{"compound": "AuCu3", "space_group": "P6_3/mmc", "method": "DFT (LDA)", "unit-cell volume [Å³]": 99.57, "number of atoms in the cell": 8, "volume per atom [Å³]": 12.45}
{"compound": "La2PtGa", "space_group": "P2_1/m", "method": "PET-MAD-S 1.6 (machine-learned potential)", "unit-cell volume (Z = 2) [Å³]": 213.4, "volume per atom [Å³]": 26.67}
{"compound": "zinc-blende CdSe", "space_group": "F-43m", "method": "DFT-PBE", "unit-cell volume [Å³]": 238.6, "number of formula units Z": 4}
{"compound": "In", "space_group": "Pm-3m", "method": "PET-MAD-S 1.6 (machine-learned potential)", "unit-cell volume [Å³]": 27.65, "number of atoms in the cell": 1}